Rh$_9$MoNb$_2$ in P4/mmm, No. 123 by r²SCAN => ω$_p$ 5.22 eV, r.m.s. Fermi speed 5.24 ×10⁵ m/s, product of resistivity and mean free path 10.1 ×10⁻¹⁶ Ω m², lowest free-carrier plasma energy 4.84 eV, ω$_p$,max 5.41 eV, figure of merit ρλ along the optimal transport axis 9.34 ×10⁻¹⁶ Ω m²
Bi$_5$Ti$_3$K in P6/mmm, No. 191 by r²SCAN+rVV10 => mean atomic volume 29.1 Å^3/atom
Ba$_4$SbAsO in I4mm, No. 107 by r²SCAN+rVV10 => B/G 1.90, longitudinal acoustic velocity 3.56 km s⁻¹, transverse sound velocity 1.98 km s⁻¹, average speed of sound 2.20 km s⁻¹, T$_D$ 201 K, minimum lattice contribution to the thermal conductivity 0.39 W/(m·K)
Sn$_2$Au$_3$Sb in C2/c, No. 15 by r²SCAN => interband part of Im ε(ω) at a photon energy of 3 eV 9.7, interband part of Im ε(ω) at a photon energy of 5 eV 5.5
RhAgGeS$_4$ in Imma, No. 74 by r²SCAN => K$_0$ 96 GPa
Pt5Ga in P-1 by HSEsol => mean atomic volume 14.6 Å^3/atom
Pb3Be2S5 in C2/m by HSE => calculated density 5.888 g/cm³, ⟨d$_{NN}$⟩ 2.330 Å, lattice parameter a 11.06 Å, b-axis lattice constant 5.969 Å, cell parameter along the c axis 8.675 Å, interaxial angle β in the conventional cell 128.0 degrees
FeInF$_6$ in P$\bar{1}$, No. 2 by HSE => ΔE$_f$ -2.67 eV per atom
Fe7InN2 in Fm-3m, Zn substituting for In, 1 in 4 by PET-OMat-S (machine-learned potential) => energy of substitution -0.53 eV
YTbSm$_2$N$_4$ in P2/m, No. 10 by HSE (remark: 4f levels left out) => calculated E$_{gap}$ 0.77 eV
Si$_3$N$_4$ (trisilicon tetranitride), diffusion of interstitial B, β-phase, charge state +1 by r²SCAN (remark: this method missed its lab check) => activation energy for migration along [0 0 1] 0.93 eV
YSeI in Pmmn, No. 59, (001) in-plane biaxial strain of -3%, no out-of-plane cell relaxation by MACE-MPA-0+D3(BJ) (machine-learned potential) => lowest ω$_{opt}$(Γ) (< 0 if imaginary) 39.68 cm^-1